{"compound": "alpha-Bi2Ti4O11", "method": "a fit to the RPA's screening (on r2SCAN's bands)", "range-separation parameter of the model dielectric function [Å⁻¹]": 1.38}